Calculated properties

We ran GGA-PBE on silver hexafluoroantimonate [Fm-3m, cubic] and found that its magnetic moment per formula unit is 0.00 μB.